DFT results

| formula | symmetry | theory | volume of the unit cell [Å³] | number of atoms in the cell | volume per atom [Å³] |
|---|---|---|---|---|---|
| In2Ga4PBi5 | P3m1 | r2SCAN+SOC | 385.8 | 12 | 32.15 |